Simulation summary

r²SCAN shifted to the HSE06 gap + SOC run on BiO3Sb in C2/c finished: refractive index at 589 nm (along b) = 2.49, refractive index at 589 nm (at 27° from a) = 2.54, refractive index at 589 nm (at 12° from c) = 2.59
r2SCAN run on As3GaLa2Ni4 in P-4m2 finished: field gradient Vzz (La) = -4.84 ×10²¹ V/m², field gradient's asymmetry (La) = 0.43, quadrupole coupling size (La) = 24.1 MHz, highest NQR line (La) = 5.07 MHz, field gradient Vzz (Ga) = -8.98 ×10²¹ V/m², field gradient's asymmetry (Ga) = 0.00
r²SCAN+rVV10 run on ScRh3(100) [Pm-3m]/RbF(100) [Fm-3m] junction (remark: this method failed a lab check: work of separation) finished: work of separation = 0.911 J/m²
r²SCAN+rVV10 run on Cr3SiZr2 in P6_3/mmc, Ti_Cr, 1 out of 18 finished: density of states within about 0.4 eV of the Fermi level = 0.927 states/eV per atom
r2SCAN run on Ga2OY4 in I4/mmm finished: wavelength (dip in reflectance) = 480 nm, reflectance (dip in reflectance) = 41 %
r2SCAN run on CoMgSn2 in Cmcm finished: bulk modulus = 88 GPa
optB86b-vdW run on Cs2ScI5 in P4/mmm (remark: doubtful) finished: electron effective mass = 3.01 m_e
RS-DDH run on 3C-CSi in F-43m finished: calculated band gap = 2.36 eV [experiment: band gap = 2.4 eV (beta)]
r2SCAN run on CsMn2P2 in I4/mmm finished: mean Bader basin volume (Cs) = 36.1 Å³, mean Bader basin volume (Mn) = 13.2 Å³, mean Bader basin volume (P) = 29.6 Å³
BLYP run on aragonite CaCO3 in Pnma finished: formation energy = -2.29 eV/atom [experiment: formation enthalpy = -1207 kJ/mol (BaCO3 type, 298 K)]
r2SCAN run on CTi3 in Immm finished: mean Bader charge (Ti) = 0.82 e, mean Bader charge (C) = -2.47 e
optB88-vdW run on fluorite-type SrCl2 in Fm-3m, -4.5% biaxial strain in the (001) plane, other dimensions held finished: energy relative to the unstrained cell = 37.72 meV/atom, mean in-plane stress, positive in tension = -5.229 GPa